Calculated properties

With r2SCAN shifted to the HSE06 gap, we obtain for the beryllium platinum fluoride BePtF6 [R-3, rhombohedral] a n_∞ of 1.76, a clamped-ion dielectric permittivity ε(∞) of 3.10, a n at 589 nm of 1.79, a static electronic birefringence of 0.016, a birefringence at 589 nm of 0.020 and an Abbe number (ν_d) of 35.

Calculations on intermetallic Lu2Ni2Zn [Immm, orthorhombic] with DFT-r2SCAN yield a total magnetic moment per atom of 0.00 Bohr magnetons per atom.

With r2SCAN and HSE06, we obtain for the calcium manganese nitride Ca11Mn2N10 [Cm, monoclinic] a single-crystal elastic constant C11 of 124 GPa, a single-crystal elastic constant C12 of 27.7 GPa, a single-crystal elastic constant C13 of 33.3 GPa, a single-crystal elastic constant C22 of 112 GPa, a single-crystal elastic constant C23 of 37.8 GPa and a single-crystal elastic constant C33 of 124 GPa.

Calculations on TiHfCSe [R3m, rhombohedral] with DFT-r2SCAN yield an average volume per atom of 14.7 A^3/atom.

Calculations on RbHCl [P21/c, monoclinic] with r2SCAN+rVV10 yield a conduction-band effective mass along b of 0.79 m_e, a m_e* at 15° from [10−1] of 0.85 m_e and a m_e* at 19° from [101] of 1.2 m_e.

Calculations on Rh2Ti2AsP [P-4m2, tetragonal] with DFT-r2SCAN (remark: doubtful) yield an average electron effective mass of 0.60 m_e.

With DFT-r2SCAN, we obtain for the H-P pair (H_{i}–P_{C}) in diamond (carbon) (remark: P_C–H_i(+2) is lower with its parts further apart) a (+1/+2) defect level above the top of the valence band of -0.04 eV.

With DFT-r2SCAN, we obtain for intermetallic Ti2NbGa2 [P4/mbm, tetragonal] an average volume per atom of 16.3 A^3/atom.

With r2SCAN with HSE06 band edges, we obtain for N on F's site in Sr2BN2F [Pnma] (remark: further charges may be stable) a (+1/+3) defect level below the bottom of the conduction band of 3.69 eV, a (0/+1) defect level above the top of the valence band of 1.29 eV, a (0/+1) defect level below the bottom of the conduction band of 2.45 eV, a (−2/−1) defect level above the top of the valence band of 2.56 eV and a (−2/−1) defect level below the bottom of the conduction band of 1.18 eV.

With DFT-r2SCAN, we obtain for Sc2HfZr2 [Cmcm] a nearest-neighbour Sc–Zr distance of 3.18 Å, a nearest-neighbour Hf–Zr distance of 3.19 Å and a shortest Sc–Sc distance of 3.19 Å.

With DFT-r2SCAN, we obtain for intermetallic BaAu3Al2 [Cmcm, orthorhombic] an EFG V_zz (Ba) of -6.59 ×10²¹ V/m², a η_Q(Ba) of 0.51, an unsigned quadrupole coupling constant (QCC) of Ba of 37.6 MHz, a Ba NQR frequency ν_NQR (highest line) of 19.6 MHz, an EFG V_zz (Al) of 0.96 ×10²¹ V/m² and a η_Q(Al) of 0.68.

Calculations on the tantalum palladium selenide Ta2Pd3Se8 [Pbam, orthorhombic] with r2SCAN+rVV10 yield a BTE-calculated LTC along the a axis at 300 K using r2SCAN of 2.84 W/(m K), a BTE-calculated b-direction phonon thermal conductivity κ_ph at 300 K in r2SCAN of 2.15 W/(m K), a c-axis lattice thermal conductivity at 300 K from the Boltzmann transport equation with r2SCAN of 20.66 W/(m K), a thermal-conductivity-weighted median phonon mean free path at 300 K from r2SCAN BTE calculations of 85.1 nm, a Tr(κ_L)/3 of the isotopically pure material at 300 K (BTE, r2SCAN functional) of 8.85 W/(m K) and a relative weight of four-phonon processes in the scattering of heat-conducting phonons at 300 K (r2SCAN Boltzmann transport) of 7.0 %.

Calculations on tetragonal calcium disilicide with DFT-r2SCAN yield a reflectivity for light of wavelength 450 nm of 40 %, a reflectivity for light of wavelength 550 nm of 41 %, a reflectivity for light of wavelength 633 nm of 55 % and a reflectivity for light of wavelength 650 nm of 58 %.

Calculations on the manganese zirconium tantalum oxide MnZrTaO6 [P42nm, tetragonal] with r2SCAN+U yield an EFG V_zz (Mn) of -9.15 ×10²¹ V/m², a η_Q(Mn) of 0.27, an unsigned quadrupole coupling constant (QCC) of Mn of 73.0 MHz, a Mn NQR frequency ν_NQR (highest line) of 21.6 MHz, an EFG V_zz (Zr) of -7.78 ×10²¹ V/m² and a η_Q(Zr) of 0.21.

Calculations on AuSn2In [I-4m2] with optB88-vdW yield a density of states within about 0.2 eV of the Fermi energy of 0.421 states/eV per atom and a Fermi velocity averaged over the Fermi surface of 9.917 10⁵ m/s.

Calculations on the nickel silicide Ni3Si2 [Pnma, orthorhombic] with DFT-r2SCAN yield a Ni-3d N(E_F) per eV per Ni atom of 0.57 and a Si-3p N(E_F) per eV per Si atom of 0.32.

With DFT-r2SCAN, we obtain for CuSbOTe [Pbcm, orthorhombic] an ω_p of 0.33 eV, a root-mean-square Fermi velocity of 1.68 ×10⁵ m/s, a ρλ of 827 ×10⁻¹⁶ Ω m², a ħω_p,min of 0.29 eV, a maximum Drude plasma frequency of 0.38 eV and a ρλ product along the best axis of 731 ×10⁻¹⁶ Ω m².

Calculations on a Pr4Na2O2Cl9(10-1) slab [P21/m, monoclinic] (outermost layer 2 Cl, subsurface Cl) with DFT-r2SCAN (remark: 4f levels left out) yield an empty surface state depth below E_C of 0.20 eV and a half the trace of the surface stress tensor (tensile positive) of 0.6 N/m.

Calculations on an antipolar orthorhombic zirconium oxide(001) slab (outermost layer O, subsurface O and Zr, from the bulk band edges) with DFT-HSE06 yield a surface IP of 8.88 eV.

Calculations on the barium cerium platinum oxide Ba2CePtO6 [Fm-3m, cubic] with r2SCAN shifted to the HSE06 gap yield a direct optical absorption onset E_onset at 10 μm⁻¹ of 3.51 eV, an α at 589 nm (direct transitions only) of 0.00 per μm and an ideal solar cell efficiency for a 0.5 μm thick absorber with direct absorption only of 1.9 %.

With DFT-r2SCAN, we obtain for intermetallic Fe2Ni [C2/m, monoclinic] a worst-axis ρ_0λ of 10.4 ×10⁻¹⁶ Ω m² and a transport spin polarization of 80 %.

With HSE06+SOC, we obtain for gallium(III) arsenide [P42/mnm, tetragonal] an undoped Seebeck coefficient at 600 K in the density-of-states scattering model of -715 μV/K and an undoped Seebeck coefficient at 900 K in the density-of-states scattering model of -536 μV/K.

Calculations on F at the O position in magnesium selenate [Cmcm, orthorhombic] (site (0, 0.24, 0.04), multiplicity 8, Wyckoff letter f) with r2SCAN with HSE06 band edges yield an emission linewidth at 300 K for hole capture by the -1 charge state of 0.70 eV.

Calculations on LiAm(CN2)2 [P21/m] with DFT-HSE06 yield a calculated band gap of 2.17 eV.